According to MACE-MPA-0 (machine-learned potential), KMoBr6 (R-3m) (remark: doubtful: it relaxed to a cell whose proportions differ from the given one's by over 8%) has a unit cell volume (hexagonal axes) of 860.1 Å³ and a number of atoms in the cell of 24.
According to r2SCAN+rVV10, CoFeS₂ (Aem2, #39) has a unit cell volume (Z = 4) of 282.7 Å³ and a volume per atom of 17.67 Å³.
According to r2SCAN, LaIr₃ (R3̄m, #166) has a unit cell volume (hexagonal axes, 36 atoms) of 669.5 Å³.
According to MACE-MPA-0 (machine-learned potential), TiCrC₂ (P4/mmm, #123) (remark: not the ground state) has a unit cell volume (4 atoms) of 36.72 Å³.